Simulation summary

trigonal Ga$_3$Ir$_2$Ni (P$\bar{3}$m1); DFT (r2SCAN); plasma frequency: 4.47 eV; rms Fermi velocity: 6.44 ×10⁵ m/s; resistivity times mean free path: 17.1 ×10⁻¹⁶ Ω m²; lowest plasma frequency: 3.34 eV; highest plasma frequency: 4.93 eV; resistivity times mean free path along best axis: 13.5 ×10⁻¹⁶ Ω m²
monoclinic Y$_4$As$_2$PTe (P2/m); r2SCAN+rVV10; plasma frequency: 3.83 eV; rms Fermi velocity: 8.08 ×10⁵ m/s; resistivity times mean free path: 27.2 ×10⁻¹⁶ Ω m²; lowest plasma frequency: 3.71 eV; highest plasma frequency: 3.99 eV; resistivity times mean free path along best axis: 25.6 ×10⁻¹⁶ Ω m²
monoclinic Sc$_6$Sb$_5$Te (C2/m); r2SCAN+rVV10; plasma frequency: 3.07 eV; rms Fermi velocity: 6.24 ×10⁵ m/s; resistivity times mean free path: 33.3 ×10⁻¹⁶ Ω m²; lowest plasma frequency: 3.02 eV; highest plasma frequency: 3.14 eV; resistivity times mean free path along best axis: 31.1 ×10⁻¹⁶ Ω m²
tetragonal In$_2$Pd$_3$Sc (P4/mmm); DFT (r2SCAN); plasma frequency: 5.75 eV; rms Fermi velocity: 7.26 ×10⁵ m/s; resistivity times mean free path: 11.2 ×10⁻¹⁶ Ω m²; lowest plasma frequency: 5.11 eV; highest plasma frequency: 6.04 eV; resistivity times mean free path along best axis: 10.9 ×10⁻¹⁶ Ω m²
monoclinic InPtPd$_2$Ba$_8$ (P2/m); DFT (r2SCAN); plasma frequency: 1.74 eV; rms Fermi velocity: 3.09 ×10⁵ m/s; resistivity times mean free path: 53.1 ×10⁻¹⁶ Ω m²; lowest plasma frequency: 1.50 eV; highest plasma frequency: 1.86 eV; resistivity times mean free path along best axis: 47.5 ×10⁻¹⁶ Ω m²
rhombohedral Rh$_{10}$As$_4$P (R$\bar{3}$m); DFT (r2SCAN); plasma frequency: 5.85 eV; rms Fermi velocity: 7.64 ×10⁵ m/s; resistivity times mean free path: 11.3 ×10⁻¹⁶ Ω m²; lowest plasma frequency: 5.40 eV; highest plasma frequency: 6.06 eV; resistivity times mean free path along best axis: 10.6 ×10⁻¹⁶ Ω m²
monoclinic Al$_2$GaAu$_3$ (P2$_1$/m); DFT (r2SCAN); plasma frequency: 5.45 eV; rms Fermi velocity: 9.30 ×10⁵ m/s; resistivity times mean free path: 16.1 ×10⁻¹⁶ Ω m²; lowest plasma frequency: 4.31 eV; highest plasma frequency: 6.12 eV; resistivity times mean free path along best axis: 13.7 ×10⁻¹⁶ Ω m²
tetragonal CuNi$_5$Ti$_2$ (I4/mmm); DFT (r2SCAN); plasma frequency: 2.69 eV; rms Fermi velocity: 1.59 ×10⁵ m/s; resistivity times mean free path: 13.3 ×10⁻¹⁶ Ω m²; lowest plasma frequency: 2.64 eV; highest plasma frequency: 2.72 eV; resistivity times mean free path along best axis: 13.1 ×10⁻¹⁶ Ω m²
orthorhombic Al$_2$GaCuRh$_2$Hf$_3$ (Amm2); DFT (r2SCAN); plasma frequency: 3.49 eV; rms Fermi velocity: 5.73 ×10⁵ m/s; resistivity times mean free path: 25.0 ×10⁻¹⁶ Ω m²; lowest plasma frequency: 1.60 eV; highest plasma frequency: 5.52 eV; resistivity times mean free path along best axis: 10.6 ×10⁻¹⁶ Ω m²
orthorhombic Ir$_2$PuCa$_2$ (Immm); DFT (r2SCAN); plasma frequency: 2.80 eV; rms Fermi velocity: 3.88 ×10⁵ m/s; resistivity times mean free path: 27.6 ×10⁻¹⁶ Ω m²; lowest plasma frequency: 1.33 eV; highest plasma frequency: 3.45 eV; resistivity times mean free path along best axis: 17.5 ×10⁻¹⁶ Ω m²
CeCoPH (P4/nmm); DFT (r2SCAN); plasma frequency: 2.33 eV; rms Fermi velocity: 1.82 ×10⁵ m/s; resistivity times mean free path: 26.7 ×10⁻¹⁶ Ω m²; lowest plasma frequency: 2.29 eV; highest plasma frequency: 2.41 eV; resistivity times mean free path along best axis: 24.3 ×10⁻¹⁶ Ω m²
LaMgPdGa2 (Imm2); DFT (r2SCAN); plasma frequency: 4.40 eV; rms Fermi velocity: 5.92 ×10⁵ m/s; resistivity times mean free path: 15.6 ×10⁻¹⁶ Ω m²; lowest plasma frequency: 4.30 eV; highest plasma frequency: 4.47 eV; resistivity times mean free path along best axis: 14.8 ×10⁻¹⁶ Ω m²
tetragonal Sn$_4$MoHf (I4/mcm); DFT (r2SCAN); plasma frequency: 2.66 eV; rms Fermi velocity: 6.33 ×10⁵ m/s; resistivity times mean free path: 46.1 ×10⁻¹⁶ Ω m²; lowest plasma frequency: 2.65 eV; highest plasma frequency: 2.70 eV; resistivity times mean free path along best axis: 44.5 ×10⁻¹⁶ Ω m²
triclinic Au$_2$Ag$_2$Pd$_5$ (P$\bar{1}$); DFT (r2SCAN); plasma frequency: 4.40 eV; rms Fermi velocity: 4.05 ×10⁵ m/s; resistivity times mean free path: 13.7 ×10⁻¹⁶ Ω m²; lowest plasma frequency: 3.81 eV; highest plasma frequency: 4.86 eV; resistivity times mean free path along best axis: 11.7 ×10⁻¹⁶ Ω m²
tetragonal Au$_9$CuMg$_2$ (P4/mmm); DFT (r2SCAN); plasma frequency: 7.29 eV; rms Fermi velocity: 10.8 ×10⁵ m/s; resistivity times mean free path: 10.3 ×10⁻¹⁶ Ω m²; lowest plasma frequency: 7.26 eV; highest plasma frequency: 7.37 eV; resistivity times mean free path along best axis: 10.3 ×10⁻¹⁶ Ω m²
Y3Ir2Pd (P4/mmm); DFT (r2SCAN); plasma frequency: 4.77 eV; rms Fermi velocity: 6.86 ×10⁵ m/s; resistivity times mean free path: 16.3 ×10⁻¹⁶ Ω m²; lowest plasma frequency: 4.28 eV; highest plasma frequency: 5.63 eV; resistivity times mean free path along best axis: 13.6 ×10⁻¹⁶ Ω m²
trigonal RhRuV (P3m1); DFT (r2SCAN); plasma frequency: 3.36 eV; rms Fermi velocity: 3.08 ×10⁵ m/s; resistivity times mean free path: 16.5 ×10⁻¹⁶ Ω m²; lowest plasma frequency: 2.91 eV; highest plasma frequency: 4.12 eV; resistivity times mean free path along best axis: 10.1 ×10⁻¹⁶ Ω m²
CaPt3AuB (P6/mmm); DFT (r2SCAN); plasma frequency: 4.63 eV; rms Fermi velocity: 7.45 ×10⁵ m/s; resistivity times mean free path: 18.0 ×10⁻¹⁶ Ω m²; lowest plasma frequency: 3.45 eV; highest plasma frequency: 6.36 eV; resistivity times mean free path along best axis: 10.4 ×10⁻¹⁶ Ω m²
tetragonal In$_3$Zn$_4$AgLa$_2$ (P$\bar{4}$m2); DFT (r2SCAN); plasma frequency: 4.42 eV; rms Fermi velocity: 6.81 ×10⁵ m/s; resistivity times mean free path: 17.9 ×10⁻¹⁶ Ω m²; lowest plasma frequency: 4.11 eV; highest plasma frequency: 4.57 eV; resistivity times mean free path along best axis: 16.0 ×10⁻¹⁶ Ω m²
triclinic C$_{26}$H$_{22}$N$_6$S$_8$ (P$\bar{1}$); r2SCAN+rVV10; plasma frequency: 0.47 eV; rms Fermi velocity: 1.55 ×10⁵ m/s; resistivity times mean free path: 372 ×10⁻¹⁶ Ω m²; lowest plasma frequency: 0.04 eV; highest plasma frequency: 0.79 eV; resistivity times mean free path along best axis: 135 ×10⁻¹⁶ Ω m²
CaBe2Ge2-type UCo2P2; DFT (r2SCAN); plasma frequency: 2.69 eV; rms Fermi velocity: 3.00 ×10⁵ m/s; resistivity times mean free path: 22.1 ×10⁻¹⁶ Ω m²; lowest plasma frequency: 1.00 eV; highest plasma frequency: 3.21 eV; resistivity times mean free path along best axis: 15.5 ×10⁻¹⁶ Ω m²
hexagonal Ga$_3$Ho$_5$ (P6$_3$/mcm); DFT (r2SCAN); plasma frequency: 1.73 eV; rms Fermi velocity: 1.75 ×10⁵ m/s; resistivity times mean free path: 32.9 ×10⁻¹⁶ Ω m²; lowest plasma frequency: 1.43 eV; highest plasma frequency: 2.20 eV; resistivity times mean free path along best axis: 20.8 ×10⁻¹⁶ Ω m²
MnNi6Al (P4/mmm); DFT (r2SCAN); plasma frequency: 5.18 eV; rms Fermi velocity: 4.83 ×10⁵ m/s; resistivity times mean free path: 10.1 ×10⁻¹⁶ Ω m²; lowest plasma frequency: 5.12 eV; highest plasma frequency: 5.21 eV; resistivity times mean free path along best axis: 10.0 ×10⁻¹⁶ Ω m²
La2Au3Zn2 (Cmcm); DFT (r2SCAN); plasma frequency: 3.28 eV; rms Fermi velocity: 3.98 ×10⁵ m/s; resistivity times mean free path: 19.8 ×10⁻¹⁶ Ω m²; lowest plasma frequency: 2.08 eV; highest plasma frequency: 4.42 eV; resistivity times mean free path along best axis: 11.8 ×10⁻¹⁶ Ω m²
orthorhombic Al$_3$Au$_5$Y$_2$ (Cmc2$_1$); DFT (r2SCAN); plasma frequency: 3.26 eV; rms Fermi velocity: 4.42 ×10⁵ m/s; resistivity times mean free path: 21.8 ×10⁻¹⁶ Ω m²; lowest plasma frequency: 2.18 eV; highest plasma frequency: 4.08 eV; resistivity times mean free path along best axis: 13.9 ×10⁻¹⁶ Ω m²
orthorhombic In$_5$La$_2$Ge (Pbam); DFT (r2SCAN); plasma frequency: 4.48 eV; rms Fermi velocity: 6.85 ×10⁵ m/s; resistivity times mean free path: 18.2 ×10⁻¹⁶ Ω m²; lowest plasma frequency: 4.41 eV; highest plasma frequency: 4.54 eV; resistivity times mean free path along best axis: 17.9 ×10⁻¹⁶ Ω m²
tetragonal AuAg$_3$Sr$_2$Sb$_4$ (P$\bar{4}$m2); r2SCAN+rVV10; plasma frequency: 4.39 eV; rms Fermi velocity: 8.71 ×10⁵ m/s; resistivity times mean free path: 23.3 ×10⁻¹⁶ Ω m²; lowest plasma frequency: 1.75 eV; highest plasma frequency: 5.23 eV; resistivity times mean free path along best axis: 16.6 ×10⁻¹⁶ Ω m²
tetragonal Pd$_2$Ba$_5$Sb (I4/mcm); DFT (r2SCAN); plasma frequency: 1.71 eV; rms Fermi velocity: 2.35 ×10⁵ m/s; resistivity times mean free path: 42.5 ×10⁻¹⁶ Ω m²; lowest plasma frequency: 1.31 eV; highest plasma frequency: 1.88 eV; resistivity times mean free path along best axis: 35.4 ×10⁻¹⁶ Ω m²
cubic BiIrTi$_6$ (Pm$\bar{3}$); DFT (r2SCAN); plasma frequency: 2.08 eV; rms Fermi velocity: 1.60 ×10⁵ m/s; resistivity times mean free path: 20.2 ×10⁻¹⁶ Ω m²
tetragonal InPt$_2$Ti$_2$ (P4$_2$/mnm); DFT (r2SCAN); plasma frequency: 3.06 eV; rms Fermi velocity: 3.17 ×10⁵ m/s; resistivity times mean free path: 17.6 ×10⁻¹⁶ Ω m²; lowest plasma frequency: 2.32 eV; highest plasma frequency: 4.15 eV; resistivity times mean free path along best axis: 10.0 ×10⁻¹⁶ Ω m²
tetragonal GaIn$_2$Ti$_5$ (I4/mmm); DFT (r2SCAN); plasma frequency: 2.25 eV; rms Fermi velocity: 2.09 ×10⁵ m/s; resistivity times mean free path: 23.0 ×10⁻¹⁶ Ω m²; lowest plasma frequency: 1.41 eV; highest plasma frequency: 2.57 eV; resistivity times mean free path along best axis: 18.6 ×10⁻¹⁶ Ω m²
tetragonal Al$_2$Co (I4/mmm); DFT (r2SCAN); plasma frequency: 4.24 eV; rms Fermi velocity: 7.29 ×10⁵ m/s; resistivity times mean free path: 26.3 ×10⁻¹⁶ Ω m²; lowest plasma frequency: 3.33 eV; highest plasma frequency: 4.62 eV; resistivity times mean free path along best axis: 22.4 ×10⁻¹⁶ Ω m²